* K3Cu2NiF9 (C2): r2SCAN+U average Bader volume of K 17.4 Å3, average Bader volume of Cu 8.6 Å3, average Bader volume of Ni 8.5 Å3, average Bader volume of F 13.2 Å3
* Be2SnGeP4 (I-4), H interstitial defect (H_i): DFT-HSE06 (+1/−1) thermodynamic transition level above the valence band edge 1.38 eV, (+1/−1) thermodynamic transition level below the conduction band edge 0.25 eV
* La3Zn3Ge2SbO14 (P321): DFT-r2SCAN main component V_zz of the EFG tensor at La -14.0 ×10²¹ V/m², EFG asymmetry (La) 0.40, modulus of the lanthanum nuclear quadrupole coupling e²Qq/h 69.8 MHz, highest ν_NQR(La) 14.7 MHz, main component V_zz of the EFG tensor at Zn -6.96 ×10²¹ V/m², EFG asymmetry (Zn) 0.23
* RaSiO2(OH)2 (P21/c): DFT-r2SCAN main component V_zz of the EFG tensor at Ra 21.7 ×10²¹ V/m², EFG asymmetry (Ra) 0.98, main component V_zz of the EFG tensor at Si -4.20 ×10²¹ V/m², EFG asymmetry (Si) 0.92
* SrI2 (Pbca): DFT-HSE06 computed widest gap in the density of states around E_F 4.878 eV, computed HOMO-LUMO gap 4.878 eV
* amorphous Ge38S32Te30: r2SCAN with HSE06's shift (remark: a learned potential made the glass) RI at 1550 nm 3.214
* Y2NiCuC (P4/mmm): DFT-r2SCAN C 2p orbital occupancy per atom 3.5, mean energy of the filled carbon 2p states measured from the Fermi level -3.62 eV
* MnGaAlSe4 (I-4): r2SCAN+rVV10 and HSE06 C16 2.0 GPa
* Lu2CTe (P63/mmc): DFT-r2SCAN interband contribution to ε_2 at 0.5 eV 4.2, interband contribution to ε_2 at 0.75 eV 0.71, interband contribution to ε_2 at 1 eV 4.2, interband contribution to ε_2 at 1.25 eV 6.9, interband contribution to ε_2 at 1.5 eV 7.2, interband contribution to ε_2 at 2 eV 8.0
* K3BP2 (C2/c): r2SCAN+rVV10 bulk modulus 22 GPa
* Li3NpV2S6 (C2/m): DFT-r2SCAN hole mass along the b-axis 6.3 m_0, hole mass 10° off the ab-plane normal 8.6 m_0, hole effective mass at 10° from the a axis 34 m_0
* VWTi2C4 (R-3m): LDA (VWN) computed electronic band gap 0.00 eV
* Ba2SnTe2S2 (P21/m): HSE06 with spin–orbit coupling Seebeck coefficient S of the undoped material at 600 K -315 uV/K, Seebeck coefficient S of the undoped material at 900 K -296 uV/K
* NaTl2SnBr5 (Cmc21): r2SCAN+rVV10 ΔE_hull 70 meV/atom, cohesion energy 2.90 eV atom⁻¹, mass density 5.37 g/cm^3, formation enthalpy with spin-orbit coupling -1.000 eV atom⁻¹
* La2Pt3Si5 (Ibam): DFT-r2SCAN minimum Pt–Si interatomic distance 2.46 angstrom, minimum La–Si interatomic distance 3.10 angstrom
* RuIrCu3Al5 (Cm): DFT-r2SCAN electronic density of states near the Fermi level (within about 0.4 eV) 0.309 states/eV per atom, formation energy referenced to the C2/m phases of Ir2Cu3Al5 and Ru2Cu3Al5 3.121 meV/atom
* HoPdGe (Imm2): DFT-r2SCAN mean atomic volume 19.1 Å3/atom
* HgZnO2 (R-3m): r2SCAN with spin–orbit coupling (remark: The undoped crystal's own electrons and holes change the coefficient by 10 μV/K or more up to 10¹⁸ per cm³ at 900 K, and the second set's often at heavier doping and lower temperature too. Those values hang on the gap, and on giving electrons and holes the same relaxation time. r2SCAN usually makes a gap too narrow. HSE06 gives these bands a gap of 2.28 eV) Seebeck coefficient S of the undoped material at 600 K -470 uV/K, Seebeck coefficient S of the undoped material at 900 K -297 uV/K
* Y2CuGe6 (Amm2), (011) facet, Ge-terminated, with Y, Ge and Ge beneath: DFT-r2SCAN work function Φ 4.02 eV
* SrAu3Ge (P4/nmm), (201) surface, ending in Ge over Au: DFT-r2SCAN average surface stress (f_xx + f_yy)/2 (positive in tension) 0.6 N/m
* Ho2NiGe6 (Amm2): DFT-r2SCAN room-temperature resistivity 39.0 uOhm cm
* tetragonal pentamolybdenum trisilicide (I4/mcm), (411) facet: DFT-r2SCAN E_surf 2.58 J/m²
* amorphous Sb34Se37S29: r2SCAN+rVV10 (remark: a learned potential made the glass; this method failed its lab check; its conductivities tend to be low) 100 K thermal conductivity by the Allen-Feldman (AF) method 0.153 W/m-K, 150 K thermal conductivity by the Allen-Feldman (AF) method 0.163 W/m-K, 200 K thermal conductivity by the Allen-Feldman (AF) method 0.168 W/m-K, 250 K thermal conductivity by the Allen-Feldman (AF) method 0.170 W/m-K, 400 K thermal conductivity by the Allen-Feldman (AF) method 0.173 W/m-K, 500 K thermal conductivity by the Allen-Feldman (AF) method 0.173 W/m-K
* Zr2MoPd (Fm-3m): DFT-PBEsol min. optical phonon freq. at Γ (imag. as negative) 158.8 cm⁻¹, λ_ep 0.134, 300 K electron mean free path 15.21 nm
* PuHCl2 (R3m): r2SCAN+rVV10 μ_Pu 4.27 Bohr magnetons
* tetratin triphosphide (R-3m), (10-11) facet, P-terminated, with Sn, Sn, P and Sn beneath: DFT-r2SCAN average surface stress (f_xx + f_yy)/2 (positive in tension) 0.6 N/m
* Ba3Ga2N4 (Pnna): DFT-r2SCAN ⟨q_Bader⟩(Ba) 1.38 e, ⟨q_Bader⟩(Ga) 1.43 e, ⟨q_Bader⟩(N) -1.75 e
* disodium rhodizonate (NaC3O3): DFT-r2SCAN ⟨q_Bader⟩(Na) 0.90 e, ⟨q_Bader⟩(C) 0.90 e, ⟨q_Bader⟩(O) -1.20 e
* La2ScAl (P21/m): DFT-r2SCAN 5d-projected local density of states at the Fermi level per eV per lanthanum atom 1.00, 4f-projected local density of states at the Fermi level per eV per lanthanum atom 0.13, 3d-projected local density of states at the Fermi level per eV per scandium atom 1.32, 3p-projected local density of states at the Fermi level per eV per aluminum atom 0.45
* europium (Im-3m): PBE0 spin magnetic moment μ_S on the europium atom 7.27 Bohr magnetons [expt.: Eu (bcc, Im-3m): ordered moment = 5.9 μB (for Eu, helicoidal structure)]
* TiTaCu (P4/nmm), under 6 GPa: DFT-r2SCAN change in cell volume -3.485 %
* copper dialuminide (110) on an arsenic telluride (100) substrate: r2SCAN+rVV10 (remark: this method failed a lab check: work of separation) work of separation 0.68 J/m²